Calculated properties

compound  symmetry  case  method  electronic dielectric constant with a scissor shift to the HSE06 band gap  static dielectric constant ε_0 with a scissor correction to the HSE06 gap
Rb₂ScInO₄  P3̄m1, trigonal  carriers: electrons  PBEsol, with the gap widened to HSE06's  3.6  16.8